{"compound": "monoclinic Eu3Ge2As4", "space_group": "P2_1/c", "system": "europium-151 Mössbauer spectra", "method": "r2SCAN+rVV10", "mean isomer shift δ with respect to EuF3 [mm/s]": -9.6}
{"compound": "monoclinic Eu2Ge2Se5", "space_group": "P2_1/c", "system": "europium-151 Mössbauer spectra", "method": "r2SCAN+rVV10", "mean isomer shift δ with respect to EuF3 [mm/s]": -12.7}